Simulation summary

formula & symmetry & method & remark & result \\
\hline
HfTi3O8 & #89 & r²SCAN+SOC & - & unit cell volume 119.0 Å³; number of formula units Z 1 \\
CaGa & Cmcm & GGA-PBE & - & volume of the unit cell (8 atoms) 210.2 Å³ \\
NaLiCdTe2 & #156 & r²SCAN+rVV10 & - & unit cell volume 140.3 Å³; number of atoms in the cell 5; volume per atom 28.06 Å³ \\
ScZrIn & #63 & HSE & doubtful: a missing or small moment may come from starting with too little spin, or none & cell volume V (Z = 4) 270.8 Å³ \\
HfNi2Sb & #194 & SevenNet-0 (machine-learned potential) & - & cell volume V (Z = 2) 127.1 Å³; volume per atom 15.89 Å³ \\
GeSiC & #119 & GFN1-xTB (tight binding) & - & unit cell volume 180.4 Å³; number of formula units Z 4; volume per atom 15.03 Å³ \\
Co4P4SeS3 & #146 & LDA+U & - & conventional cell volume (hexagonal axes) 461.4 Å³; number of atoms in the cell 36; volume per atom 12.82 Å³ \\
Mg4AuAl & #97 & LDA & - & volume of the unit cell 233.9 Å³; number of formula units Z 2 \\